First-principles data

With DFT (r2SCAN), we obtain for LaY2Co2 [C2/c, #15] a site-averaged Co spin moment ms in atom-centred spheres of 1.13 μ_B.